{"formula": "monoclinic AlAs2Ga3P2", "sg": "Cm, No. 8", "xc": "PET-OMat-S+D3(BJ) (machine-learned potential)", "cell volume V [Å³]": 343.6, "number of atoms in the cell": 16, "volume per atom [Å³]": 21.47}
{"formula": "Cr3Si-type PtV3", "xc": "SevenNet-0 (machine-learned potential)", "cell volume V [Å³]": 111.9, "number of atoms in the cell": 8, "volume per atom [Å³]": 13.99}
{"formula": "Ba2Nb2O5", "sg": "P4/mmm", "xc": "r²SCAN", "cell volume V [Å³]": 136.3, "number of formula units Z": 1, "volume per atom [Å³]": 15.15}
{"formula": "LiBaNpF8", "sg": "P1", "xc": "r2SCAN+U", "conventional cell volume (11 atoms) [Å³]": 172.3, "volume per atom [Å³]": 15.66}